DFT results

Calculations on Ag3P11 (Cm, No. 8) with r²SCAN yield a 1D RMS atomic displacement (P, 0 K) of 4.9 pm, a 1D RMS atomic displacement (P, 300 K) of 9.0 pm, a 1D RMS atomic displacement (Ag, 0 K) of 4.8 pm and a 1D RMS atomic displacement (Ag, 300 K) of 12.7 pm.
With r²SCAN, we obtain for chalcopyrite CuBSe2 (I-42d) a 1D RMS atomic displacement (B, 0 K) of 5.9 pm, a 1D RMS atomic displacement (B, 300 K) of 8.1 pm, a 1D RMS atomic displacement (Cu, 0 K) of 4.8 pm, a 1D RMS atomic displacement (Cu, 300 K) of 10.3 pm, a 1D RMS atomic displacement (Se, 0 K) of 3.7 pm and a 1D RMS atomic displacement (Se, 300 K) of 7.4 pm.
With r²SCAN, we obtain for O5Si2Sr (Cmce, No. 64) a 1D RMS atomic displacement (O, 0 K) of 5.0 pm, a 1D RMS atomic displacement (O, 300 K) of 6.8 pm, a 1D RMS atomic displacement (Si, 0 K) of 3.9 pm, a 1D RMS atomic displacement (Si, 300 K) of 5.7 pm, a 1D RMS atomic displacement (Sr, 0 K) of 4.0 pm and a 1D RMS atomic displacement (Sr, 300 K) of 8.0 pm.
With r²SCAN, we obtain for mullite-type Al4Bi2O9 a 1D RMS atomic displacement (O, 0 K) of 5.4 pm, a 1D RMS atomic displacement (O, 300 K) of 7.9 pm, a 1D RMS atomic displacement (Al, 0 K) of 4.2 pm, a 1D RMS atomic displacement (Al, 300 K) of 6.2 pm, a 1D RMS atomic displacement (Bi, 0 K) of 3.0 pm and a 1D RMS atomic displacement (Bi, 300 K) of 7.0 pm.
Calculations on BaO12Sr3Ti4 (I4mm, No. 107) with r²SCAN yield a 1D RMS atomic displacement (Ba, 0 K) of 3.2 pm and a 1D RMS atomic displacement (Ba, 300 K) of 6.7 pm.
With r²SCAN, we obtain for Ca2HfO4 (Pbam, No. 55) a 1D RMS atomic displacement (O, 0 K) of 5.4 pm, a 1D RMS atomic displacement (O, 300 K) of 7.5 pm, a 1D RMS atomic displacement (Ca, 0 K) of 4.5 pm, a 1D RMS atomic displacement (Ca, 300 K) of 7.4 pm, a 1D RMS atomic displacement (Hf, 0 K) of 2.8 pm and a 1D RMS atomic displacement (Hf, 300 K) of 6.3 pm.
Calculations on MgCd7Te8 (F-43m) with r²SCAN yield a 1D RMS atomic displacement (Mg, 0 K) of 6.3 pm, a 1D RMS atomic displacement (Mg, 300 K) of 14.1 pm, a 1D RMS atomic displacement (Cd, 0 K) of 4.8 pm, a 1D RMS atomic displacement (Cd, 300 K) of 15.0 pm, a 1D RMS atomic displacement (Te, 0 K) of 4.3 pm and a 1D RMS atomic displacement (Te, 300 K) of 12.9 pm.